First-principles data

At the r2SCAN+rVV10 level, C₈H₁₂Ag₂FeN₄O₂S₂ (P2₁/c, monoclinic) shows a magnitude of C_Q(O) of 10.5 MHz, a position of the highest-frequency peak in the oxygen NQR spectrum of 3.09 MHz, a main component V_zz of the EFG tensor at S of -20.7 ×10²¹ V/m², an asymmetry parameter η of the S EFG tensor of 0.45, a magnitude of C_Q(S) of 34.7 MHz and a position of the highest-frequency peak in the sulfur NQR spectrum of 17.9 MHz.
According to r2SCAN, VNb₄Ge₃ (I4/mcm, tetragonal) has a magnitude of C_Q(V) of 5.06 MHz and a position of the highest-frequency peak in the vanadium NQR spectrum of 1.08 MHz.
At the r2SCAN level, InZn₂Rh₅B₂ (P4/mbm, tetragonal) shows a magnitude of C_Q(In) of 30.2 MHz, a position of the highest-frequency peak in the indium NQR spectrum of 5.03 MHz, a main component V_zz of the EFG tensor at B of 0.52 ×10²¹ V/m², an asymmetry parameter η of the B EFG tensor of 0.37, a magnitude of C_Q(B) of 0.514 MHz and a position of the highest-frequency peak in the boron NQR spectrum of 0.263 MHz.
According to r2SCAN, Zr2CoCuSn2 (P3m1) has a magnitude of C_Q(Cu) of 3.62 MHz and a position of the highest-frequency peak in the copper NQR spectrum of 1.81 MHz.
At the r2SCAN+U level, MoSbO₅ (P2₁/c, monoclinic) shows a magnitude of C_Q(Sb) of 124 MHz and a position of the highest-frequency peak in the antimony NQR spectrum of 36.8 MHz.
According to r2SCAN, Sc4Ni2RhCu (R-3m) has a magnitude of C_Q(Cu) of 0.606 MHz and a position of the highest-frequency peak in the copper NQR spectrum of 0.303 MHz.
According to r2SCAN, BiAu₃Ca (Cmcm, orthorhombic) has a magnitude of C_Q(Bi) of 164 MHz and a position of the highest-frequency peak in the bismuth NQR spectrum of 27.3 MHz.
According to r2SCAN+U+rVV10, MoCoSeO₆ (P2₁2₁2, orthorhombic) has a magnitude of C_Q(Mo) of 4.21 MHz, a position of the highest-frequency peak in the molybdenum NQR spectrum of 1.23 MHz, a main component V_zz of the EFG tensor at Se of -36.4 ×10²¹ V/m² and an asymmetry parameter η of the Se EFG tensor of 0.55.
At the r2SCAN+U level, CrBa₂F₆ (Cmce, orthorhombic) shows a magnitude of C_Q(Cr) of 8.52 MHz and a position of the highest-frequency peak in the chromium NQR spectrum of 4.36 MHz.
At the r2SCAN level, CuPd₂Co (R3̄m, rhombohedral) shows a magnitude of C_Q(Pd) of 82.8 MHz, a position of the highest-frequency peak in the palladium NQR spectrum of 24.8 MHz, a main component V_zz of the EFG tensor at Cu of -1.38 ×10²¹ V/m², an asymmetry parameter η of the Cu EFG tensor of 0.00, a magnitude of C_Q(Cu) of 7.34 MHz and a position of the highest-frequency peak in the copper NQR spectrum of 3.67 MHz.
According to r2SCAN, LaCoZn (C2/m) has a magnitude of C_Q(Co) of 50.4 MHz, a position of the highest-frequency peak in the cobalt NQR spectrum of 10.6 MHz, a main component V_zz of the EFG tensor at Zn of 5.16 ×10²¹ V/m², an asymmetry parameter η of the Zn EFG tensor of 0.15, a magnitude of C_Q(Zn) of 15.2 MHz and a position of the highest-frequency peak in the zinc NQR spectrum of 4.54 MHz.
According to r2SCAN, Cu₂EuSi₂ (I4/mmm, tetragonal) has a magnitude of C_Q(Cu) of 5.31 MHz, a position of the highest-frequency peak in the copper NQR spectrum of 2.66 MHz, a main component V_zz of the EFG tensor at Si of 1.70 ×10²¹ V/m² and an asymmetry parameter η of the Si EFG tensor of 0.02.
According to r2SCAN+rVV10, C₁₆H₁₁OCl (P1, triclinic) has a magnitude of C_Q(Cl) of 67.9 MHz and a position of the highest-frequency peak in the chlorine NQR spectrum of 34.0 MHz.
At the r2SCAN level, Ca2MgIr4Ge3 (P-4m2) shows a magnitude of C_Q(Mg) of 0.332 MHz and a position of the highest-frequency peak in the magnesium NQR spectrum of 0.100 MHz.
According to r2SCAN+U+rVV10, SnTiInCl₆ (C2, monoclinic) has a magnitude of C_Q(Ti) of 29.2 MHz, a position of the highest-frequency peak in the titanium NQR spectrum of 6.26 MHz, a main component V_zz of the EFG tensor at Sn of -7.88 ×10²¹ V/m² and an asymmetry parameter η of the Sn EFG tensor of 0.76.
According to r2SCAN+U, Ca2TaVO6 (P-1) has a magnitude of C_Q(Ta) of 569 MHz, a position of the highest-frequency peak in the tantalum NQR spectrum of 121 MHz, a main component V_zz of the EFG tensor at V of -8.62 ×10²¹ V/m², an asymmetry parameter η of the V EFG tensor of 0.08, a magnitude of C_Q(V) of 10.8 MHz and a position of the highest-frequency peak in the vanadium NQR spectrum of 2.32 MHz.